compound  symmetry  functional  result
cubic PbMg₇S₈  F4̄3m  HSE06  unit cell volume (64 atoms) 1549 Å³; volume per atom 24.20 Å³
monoclinic Na₄WSe₄S  P2₁  r2SCAN  unit cell volume (Z = 2) 575.8 Å³; volume per atom 28.79 Å³
orthorhombic V₂Al₃Zn₃  C222  MACE-MPA-0 (machine-learned potential)  unit cell volume (Z = 2) 227.6 Å³; volume per atom 14.23 Å³
tetragonal Na₂AgAsS₄  I4̄  r2SCAN  volume of the unit cell (16 atoms) 369.2 Å³
BeB2O4  Cc  r2SCAN  volume of the unit cell (Z = 8) 397.0 Å³; volume per atom 7.090 Å³
monoclinic IrInO₄  P2₁/c  PBEsol  cell volume V 141.0 Å³; number of formula units Z 2
cubic MgNbCoIr  F4̄3m  r2SCAN  conventional cell volume 237.8 Å³; number of formula units Z 4
Pb2SnF8  C2/m  MS-B86bl  conventional cell volume 392.3 Å³; number of formula units Z 2; volume per atom 17.83 Å³